Computed values

formula; symmetry; functional; remark; maximum zone-center phonon frequency (no LO-TO splitting) [cm-1]
W2MoPt; Pmmm, #47; DFT-PBEsol; without LO-TO splitting; 223